r²SCAN gives La8RhZn2 (space group C2/m) a reflectance (450 nm) of 61 %, a reflectance (550 nm) of 65 %, a reflectance (633 nm) of 66 % and a reflectance (650 nm) of 66 %.

HSE06+SOC predicts that GaAs/GaAs0.4375P0.5625 on GaAs(001) has an electron barrier from the first layer into the second of 0.254 eV, a hole barrier from the first layer into the second of 0.152 eV, a calculated first layer's gap of 1.304 eV and a calculated second layer's gap of 1.711 eV.

r²SCAN predicts that SnMgTb (space group I4/mmm) has a shear modulus of 42.6 GPa, a Young's modulus of 104 GPa, a Poisson ratio of 0.22, a density of 6.52 g/cm³, a hydrostatic bulk modulus of 61.9 GPa and a universal anisotropy index of 0.64.

r2SCAN with HSE06 band edges predicts that O on N's site in 4H-AlN (space group P63mc) (site 2b at 1/3 2/3 0.06, in the growth that favours it most) has a formation energy with Fermi level in mid gap of -0.29 eV.

r2SCAN+SOC predicts that ordered CdTe0.75Se0.25 (space group R3m) (remark: The undoped crystal's own electrons and holes change the coefficient by 10 μV/K or more up to 10¹⁹ per cm³ at 900 K, and the second set's often at heavier doping and lower temperature too. Those values hang on the gap, and on giving electrons and holes the same relaxation time. r2SCAN usually makes a gap too narrow. HSE06 gives these bands a gap of 0.91 eV) has a undoped carriers of each sign (300 K) of 4.5e+13 per cm³, a undoped carriers of each sign (600 K) of 3.7e+16 per cm³ and a undoped carriers of each sign (900 K) of 4.8e+17 per cm³.

r2SCAN+rVV10 predicts that La2PtP (space group R-3m) has an electrons per atom (filled shells, P 3p) of 3.7 and a band centre from the Fermi level (filled shells, P 3p) of -2.33 eV.

GGA-PBEsol predicts that AlPtLa2 (space group R3m) has an elastic constant C13 of 32.43 GPa, an elastic constant C33 of 43.98 GPa, an elastic constant C44 of 40.27 GPa, a Poisson's ratio (Hill average) of 0.220, a longitudinal speed of sound in a polycrystal of 3.279 km/s and a transverse speed of sound in a polycrystal of 1.965 km/s.

r²SCAN predicts that Sc8C3N (space group R-3m) has an energy of formation of -0.8 eV per atom.

GGA-PBEsol predicts that CoRh5 (space group P2/m) (spins parallel) has a lattice constant a of 4.578 Å, a lattice constant b of 2.652 Å, a lattice constant c of 6.463 Å, a density of 12.14 g/cm³ and a mean distance to the nearest neighbour of 2.609 Å.

r²SCAN gives ordered Ta1.5Nb0.5O3 (space group P-1) a hole mass (harmonic mean over directions) of 1.414 m_e.

r2SCAN+D4 gives Mn5Si3O12 (space group Ia-3d) a spin moment of Mn of 4.36 μB.

r²SCAN gives HfZrO4 (space group P-4m2) an electron Frohlich coupling of 2.90, an electron polaron binding of 190 meV, an electron polaron mass of 1.9 m_e and a mean longitudinal polar phonon of 63 meV.

G0W0 with spin-orbit coupling gives La12Bi3NbO28 (space group C2/m) a calculated band gap of 3.6 eV.

r2SCAN+U gives Sr2MnSnO6 (space group P4/mmm) a bulk modulus of 173 GPa.

r²SCAN predicts that AgScSe2 (space group P212121) (at 300 K) has a lattice thermal conductivity (a) of 0.91 W/(m K), a lattice thermal conductivity (b) of 0.64 W/(m K) and a lattice thermal conductivity (c) of 0.84 W/(m K).

r²SCAN gives Cu3Se4 (space group C2/m) a nearest neighbours (Se–Se) of 2.39 Å and a nearest neighbours (Cu–Se) of 2.44 Å.